Calculated properties

Calculations on CuSbSr (#194) with PET-OMat-S (machine-learned potential) yield a unit-cell volume (Z = 2) of 158.3 Å³ and a volume per atom of 26.39 Å³.
Calculations on MgO (Fm-3m) with GGA-PBEsol yield a unit cell volume of 74.61 Å³ and a number of formula units Z of 4.
With HSE, we obtain for TiRhSi (P63/mmc) a unit cell volume of 82.63 Å³ and a number of formula units Z of 2.
Calculations on BaBeI6Rb2 (#36) with r²SCAN yield a volume of the unit cell (Z = 4) of 1896 Å³.
Calculations on Ba2TiBiSe6 (R-3) with PET-OMat-S (machine-learned potential) yield a unit cell volume (hexagonal axes, 30 atoms) of 894.1 Å³ and a volume per atom of 29.80 Å³.
With r2SCAN+SOC, we obtain for CHf4N (#119) a unit cell volume of 191.9 Å³ and a number of atoms in the cell of 12.
With GGA-PBEsol, we obtain for RbScCdF6 (P312) a unit cell volume of 168.0 Å³ and a number of atoms in the cell of 9.
With DFT-LDA, we obtain for CdIn2S4 (Fd-3m) a unit-cell volume of 1235 Å³ and a number of formula units Z of 8.
With MACE-MPA-0 (machine-learned potential), we obtain for Bi2HgSn2 (#127) (remark: doubtful: it relaxed to a cell whose proportions differ from the given one's by over 8%) a cell volume V of 314.4 Å³ and a number of atoms in the cell of 10.
Calculations on NiO4Se (#63) with r²SCAN (remark: not the ground state) yield a unit-cell volume of 278.0 Å³, a number of atoms in the cell of 24 and a volume per atom of 11.58 Å³.
Calculations on WMoN2 (P3m1) with PET-OMat-S (machine-learned potential) yield a cell volume of 47.45 Å³ and a number of formula units Z of 1.
Calculations on In3Ti (#139) with PET-MAD-S 1.6 (machine-learned potential) yield a cell volume (8 atoms) of 167.9 Å³.
Calculations on ClCs (#194) with SevenNet-l3i5 (machine-learned potential) yield a cell volume V (Z = 2) of 221.8 Å³.
With r2SCAN+rVV10, we obtain for Ba3CaCl2P2 (#8) a volume of the unit cell of 517.4 Å³, a number of formula units Z of 2 and a volume per atom of 32.34 Å³.
Calculations on Sb3Se2 (#166) with r²SCAN yield a volume of the conventional unit cell (hexagonal axes) of 427.4 Å³, a number of formula units Z of 3 and a volume per atom of 28.49 Å³.
Calculations on NiAgIn4 (P4/mmm) with r²SCAN yield a cell volume V (Z = 1) of 130.0 Å³.
With PET-OMat-S (machine-learned potential), we obtain for PbHfN2 (Ima2) a volume of the unit cell (16 atoms) of 293.6 Å³ and a volume per atom of 18.35 Å³.
Calculations on HfSi2C3 (Cmc21) with PET-OMAD-S (machine-learned potential) yield a unit cell volume of 282.8 Å³ and a number of formula units Z of 4.
With r2SCAN+rVV10, we obtain for α-PbO2-type SnO2 (Pbcn) a volume of the conventional unit cell (Z = 4) of 141.2 Å³.
Calculations on bcc In with SCAN yield a unit-cell volume (2 atoms) of 52.25 Å³.
Calculations on B2N2Ta3Ti (#59) with r²SCAN yield a unit cell volume (16 atoms) of 171.0 Å³ and a volume per atom of 10.69 Å³.
With r2SCAN+rVV10, we obtain for ClO2U (#63) a cell volume (16 atoms) of 305.6 Å³.
With r²SCAN, we obtain for Ge4HfPt6 (#187) a unit-cell volume of 180.8 Å³ and a number of formula units Z of 1.
With r²SCAN, we obtain for Co3Th (#166) a cell volume V (hexagonal axes, Z = 9) of 544.0 Å³.
Calculations on Ga3P2As (P3m1) with PET-OMat-S (machine-learned potential) yield a unit-cell volume of 130.9 Å³ and a number of formula units Z of 1.
With HSE, we obtain for Cd6Mg4S3SeTe6 (#5) a conventional cell volume of 1233 Å³ and a number of formula units Z of 2.
With r2SCAN+rVV10, we obtain for ZnNi2Cu3 (P6/mmm) a volume of the unit cell (6 atoms) of 74.32 Å³.
Calculations on AuKTe (#51) with r²SCAN yield a conventional cell volume of 218.8 Å³ and a number of atoms in the cell of 6.
Calculations on InNSn2 (#160) with r²SCAN yield a conventional cell volume (hexagonal axes) of 253.4 Å³, a number of atoms in the cell of 12 and a volume per atom of 21.11 Å³.
Calculations on CrHfO6Ti (#102) with r2SCAN+U yield a conventional cell volume (Z = 2) of 194.4 Å³ and a volume per atom of 10.80 Å³.
With MACE-MPA-0 (machine-learned potential), we obtain for CuRh (#123) a cell volume V (2 atoms) of 26.58 Å³.
Calculations on Au4In6Rb (#187) with SevenNet-l3i5 (machine-learned potential) yield a unit cell volume (11 atoms) of 272.8 Å³ and a volume per atom of 24.80 Å³.